compound, space group, system, functional, magnetic moment [μB per atom]
barium monoferrite (BaFe2O4), Ima2, -, r2SCAN+U, 0.00
Heusler InMnPd2, -, -, r2SCAN, 1.11
nickel zirconium nitride (Ni2ZrN2), P-3m1, -, r2SCAN, 0.00
Mo-Ag compound MoAg2, Immm, at the lattice parameters of MoPt2, MS2, 0.25